| crystal | symmetry | theory | convex hull distance ΔE_hull [meV/atom] | cohesive energy (E_coh) [eV per atom] | total DOS at the Fermi energy [per eV per atom] | bare electronic specific heat coefficient γ [mJ/(mol K²)] | ρ [g/cm³] |
|---|---|---|---|---|---|---|---|
| La4RuPd | C2/c | r2SCAN meta-GGA | 56 | 4.76 | 1.07 | 15.12 | 6.67 |
| Sc5As2P2 | Cmce, no. 64 | r2SCAN meta-GGA | 62 | 5.07 | 0.72 | 15.21 | 4.27 |